At the r2SCAN level, Cr2Pt8P (chromium platinum phosphide) [P4/mmm] shows a real part of the dielectric function at 633 nm of -4.4 and an imaginary part of the relative permittivity at 633 nm of 30.
At the r2SCAN level, ordered ScSe0.2S0.8 [Immm] shows a real part of the dielectric function at 633 nm of -5.7 and an imaginary part of the relative permittivity at 633 nm of 2.5.
At the r2SCAN level, Zr3CdH (zirconium cadmium hydride) [Pm-3m] shows a real part of the dielectric function at 633 nm of -10 and an imaginary part of the relative permittivity at 633 nm of 17.
According to r2SCAN, Y2Ni3CuGe4 [P-4m2] has a real part of the dielectric function at 633 nm of -3.3 and an imaginary part of the relative permittivity at 633 nm of 11.
According to r2SCAN, ordered YIn0.8Al0.2 [P4/mmm] has a real part of the dielectric function at 633 nm of -3.7 and an imaginary part of the relative permittivity at 633 nm of 27.
At the r2SCAN level, MnNiSi (manganese nickel silicide) [P-62m] shows a real part of the dielectric function at 633 nm of 3.8 and an imaginary part of the relative permittivity at 633 nm of 16.
At the r2SCAN level, TiNbSn2Sb2 [P4mm] shows a real part of the dielectric function at 633 nm of 19 and an imaginary part of the relative permittivity at 633 nm of 23.
According to r2SCAN, SrFe3Si2 (strontium iron silicide) [P63/mmc] has a real part of the dielectric function at 633 nm of -3.6 and an imaginary part of the relative permittivity at 633 nm of 11.
At the r2SCAN level, the Mg-Ag-In compound Mg4Ag5In [P4/mmm] shows a real part of the dielectric function at 633 nm of -18 and an imaginary part of the relative permittivity at 633 nm of 22.
At the r2SCAN level, the Ti-Pd-Al compound Ti3Pd2Al3 [Immm] shows a real part of the dielectric function at 633 nm of -1.1 and an imaginary part of the relative permittivity at 633 nm of 22.
At the r2SCAN level, the Ag-Au-Bi compound AgAuBi [P4/nmm] shows a real part of the dielectric function at 633 nm of -18 and an imaginary part of the relative permittivity at 633 nm of 14.
According to r2SCAN, HoRh4B4 [P42/nmc] has an imaginary part of the relative permittivity at 633 nm of 20.
According to r2SCAN, the Mg-Pd-Au compound Mg2Pd6Au [P42/mnm] has a real part of the dielectric function at 633 nm of -7.2 and an imaginary part of the relative permittivity at 633 nm of 19.
According to r2SCAN, YPd14Sn [P4/mmm] has a real part of the dielectric function at 633 nm of -8.8 and an imaginary part of the relative permittivity at 633 nm of 18.
At the r2SCAN level, the Ca-Cu-Ga compound CaCuGa [C2/m] shows a real part of the dielectric function at 633 nm of -5.1 and an imaginary part of the relative permittivity at 633 nm of 19.
According to r2SCAN, the Ti-Cr-Rh compound Ti6CrRh5 [Cmmm] has a real part of the dielectric function at 633 nm of 0.45 and an imaginary part of the relative permittivity at 633 nm of 30.
At the r2SCAN level, Heusler Pd2MnAl shows a real part of the dielectric function at 633 nm of -5.5 and an imaginary part of the relative permittivity at 633 nm of 7.1.
According to r2SCAN, Mn3Co4Ge (manganese cobalt germanide) [I4/mmm] has an imaginary part of the relative permittivity at 633 nm of 11.
At the r2SCAN level, the Y-Cu-Ga compound Y2Cu3Ga [Imm2] shows a real part of the dielectric function at 633 nm of -9.5 and an imaginary part of the relative permittivity at 633 nm of 10.
At the r2SCAN level, the Sc-Ni-Zn compound ScNi4Zn8 [I4/mmm] shows a real part of the dielectric function at 633 nm of 0.23 and an imaginary part of the relative permittivity at 633 nm of 17.
At the r2SCAN level, Mg2PtZn6 [P-3m1] shows a real part of the dielectric function at 633 nm of -18 and an imaginary part of the relative permittivity at 633 nm of 17.
At the r2SCAN level, the Mg-Al compound Mg2Al [Cmcm] shows a real part of the dielectric function at 633 nm of -36 and an imaginary part of the relative permittivity at 633 nm of 18.
According to r2SCAN, the Ba-Au-Ga-Sn compound BaAu2Ga2Sn [P-3m1] has a real part of the dielectric function at 633 nm of -10 and an imaginary part of the relative permittivity at 633 nm of 15.
According to r2SCAN, CuAl2-type Zr2Rh has a real part of the dielectric function at 633 nm of 0.57 and an imaginary part of the relative permittivity at 633 nm of 26.